crystal, symmetry, system, theory, remark, result
V2Mn3Al, Cmmm, +1.6% uniaxial strain along [100], TM, doubtful, density of states within about 0.2 eV of the Fermi energy 0.700 states/eV per atom; spin polarization around the Fermi energy 9.12 %; largest single-site spin moment (m_max) 2.351 Bohr magnetons
Mn₂NiMoO₆, "R3, rhombohedral", -, EV93, doubtful, density of states within about 0.2 eV of the Fermi energy 0.532 states/eV per atom; spin polarization around the Fermi energy -29.47 %; largest single-site spin moment (m_max) 3.759 Bohr magnetons
AuInBi, "P6₃mc, hexagonal", -, HSE06, -, density of states within about 0.2 eV of the Fermi energy 0.393 states/eV per atom; G_Hill 12.26 GPa; VRH Young's modulus 34.38 GPa; elastic tensor component C11 83.20 GPa; elastic tensor component C12 55.17 GPa; elastic tensor component C13 48.19 GPa
Hf₂NiSi₂, "C2/m, monoclinic", -, r2SCAN, -, density of states within about 0.2 eV of the Fermi energy 0.512 states/eV per atom; G_Hill 91.02 GPa; VRH Young's modulus 232.8 GPa; Poisson's ratio (Voigt–Reuss–Hill average) 0.279; longitudinal wave velocity of the polycrystalline aggregate 5.411 km/s; polycrystalline shear wave velocity 2.996 km/s
TaCo₂, "Fd3̄m, cubic", AFM stacking of FM (001) layers, PBEsol, -, density of states within about 0.2 eV of the Fermi energy 1.553 states/eV per atom; largest single-site spin moment (m_max) 0.000 Bohr magnetons; energy relative to the ferromagnetically initialized state 2.45 meV per Co atom
V₄TaC₅, "I4/m, tetragonal", -, PBEsol, -, density of states within about 0.2 eV of the Fermi energy 0.540 states/eV per atom
Zr₂VN₃, "Immm, orthorhombic", -, PBEsol, -, density of states within about 0.2 eV of the Fermi energy 0.494 states/eV per atom; spin polarization around the Fermi energy 24.84 %; G_Hill 144.9 GPa; VRH Young's modulus 365.4 GPa; largest single-site spin moment (m_max) 1.069 Bohr magnetons; Poisson's ratio (Voigt–Reuss–Hill average) 0.261
Nb₂MoCo, "P4/mmm, tetragonal", -, SCAN+rVV10, -, density of states within about 0.2 eV of the Fermi energy 0.519 states/eV per atom; average electron speed at the Fermi level 4.372 10⁵ m/s; spin polarization around the Fermi energy 48.97 %; largest single-site spin moment (m_max) 1.541 Bohr magnetons
Y₃OsZn₂, "P4/mmm, tetragonal", -, r2SCAN, -, density of states within about 0.2 eV of the Fermi energy 0.714 states/eV per atom; G_Hill 40.91 GPa; VRH Young's modulus 105.0 GPa; elastic tensor component C11 137.2 GPa; elastic tensor component C12 61.96 GPa; elastic tensor component C13 59.06 GPa
ZrIrSi, "P6̄2m, hexagonal", -, SG4, -, density of states within about 0.2 eV of the Fermi energy 0.500 states/eV per atom
γ''-NbNi3, I4/mmm, +1.5% biaxial strain in the (001) plane, HSE06, -, density of states within about 0.2 eV of the Fermi energy 0.286 states/eV per atom; average electron speed at the Fermi level 6.030 10⁵ m/s
SnZnS₂, -, "two-dimensional (2D) nanosheet, bilayer, parallel stacking, S above a hollow site", HISS, -, density of states within about 0.2 eV of the Fermi energy 0.177 states/eV per atom
Sr₂Cu₂Al, "R3̄m, rhombohedral", +1.2% (0001) biaxial strain, optB88-vdW, -, density of states within about 0.2 eV of the Fermi energy 0.681 states/eV per atom
In₂MnCuF₆, "Fm3̄m, cubic", -, r2SCAN, doubtful, density of states within about 0.2 eV of the Fermi energy 0.225 states/eV per atom; spin polarization around the Fermi energy 100 %; largest single-site spin moment (m_max) 4.135 Bohr magnetons
Fe₂AlSi, "P4/mmm, tetragonal", -2.4% (100) biaxial strain, GW (G0W0@PBEsol), -, density of states within about 0.2 eV of the Fermi energy 0.818 states/eV per atom; average electron speed at the Fermi level 3.032 10⁵ m/s
MnRuSe₂, "P4̄m2, tetragonal", -, rev-vdW-DF2, -, density of states within about 0.2 eV of the Fermi energy 0.579 states/eV per atom; average electron speed at the Fermi level 3.112 10⁵ m/s; spin polarization around the Fermi energy -15.42 %; largest single-site spin moment (m_max) 2.515 Bohr magnetons; E_MAE (easy axis > 0) -0.010 meV atom⁻¹; K_u -0.081 MJ/m³
Fe2PtNi, I4/mmm, "(100) surface, 5.5 Å film", PBEsol, -, density of states within about 0.2 eV of the Fermi energy 0.983 states/eV per atom; spin polarization around the Fermi energy -59.70 %; largest single-site spin moment (m_max) 3.073 Bohr magnetons
In₃SiSn₄, "Cmmm, orthorhombic", -, r2SCAN, "doubtful: the k-mesh, or the interpolation on it, may be too coarse", density of states within about 0.2 eV of the Fermi energy 0.419 states/eV per atom
Ti₄Zn, "I4/mmm, tetragonal", "ε_biax = +2.4% in the (100) plane, all other strains zero", HSE06, -, density of states within about 0.2 eV of the Fermi energy 0.779 states/eV per atom; E_strain 16.77 meV atom⁻¹; ⟨σ_∥⟩ (tension positive) 6.302 GPa
NbNi₂In, "Fm3̄m, cubic", -, PBEsol, -, density of states within about 0.2 eV of the Fermi energy 0.645 states/eV per atom; average electron speed at the Fermi level 3.194 10⁵ m/s; G_Hill 54.52 GPa; VRH Young's modulus 149.1 GPa; elastic tensor component C11 222.3 GPa; elastic tensor component C12 168.8 GPa
TaSnS₃Te, "P3m1, trigonal", -, LDA, -, density of states within about 0.2 eV of the Fermi energy 0.554 states/eV per atom
VTiNbS₆, "Cm, monoclinic", -, LDA, -, density of states within about 0.2 eV of the Fermi energy 0.918 states/eV per atom; largest single-site spin moment (m_max) 0.000 Bohr magnetons
PbSi3C6, Cm, at 10 GPa, v2-sregTM, -, density of states within about 0.2 eV of the Fermi energy 0.164 states/eV per atom
Zr₂SnB, "R3̄m, rhombohedral", -, HISS, -, density of states within about 0.2 eV of the Fermi energy 0.216 states/eV per atom
Ni₃Ge₄, "C2/m, monoclinic", -, HISS, -, density of states within about 0.2 eV of the Fermi energy 0.279 states/eV per atom
LiZn5Ga4, R-3m, -, HSE06, -, density of states within about 0.2 eV of the Fermi energy 0.245 states/eV per atom
Sc₄Pd₂Al, "R3̄m, rhombohedral", "(0001) surface, film thickness 7.3 Å", rev-vdW-DF2, -, density of states within about 0.2 eV of the Fermi energy 0.860 states/eV per atom
Rh₅Pt, "P4/mmm, tetragonal", keeping the Pd₅Pt lattice, TPSS, -, density of states within about 0.2 eV of the Fermi energy 1.590 states/eV per atom
RuRh2Pd, R-3m, "(11-20) surface, 6.7 Å film", PBEsol, doubtful, density of states within about 0.2 eV of the Fermi energy 1.492 states/eV per atom
Sc₆Ga₂N, "Fm3̄m, cubic", -, mTASK, -, density of states within about 0.2 eV of the Fermi energy 0.875 states/eV per atom
LaBr₂, "R3m, rhombohedral", -, rev-vdW-DF2, -, density of states within about 0.2 eV of the Fermi energy 1.497 states/eV per atom; average electron speed at the Fermi level 1.067 10⁵ m/s
ZrIn₂, "I4₁/amd, tetragonal", "(001) surface, film thickness 20.3 Å", LDA, -, density of states within about 0.2 eV of the Fermi energy 0.415 states/eV per atom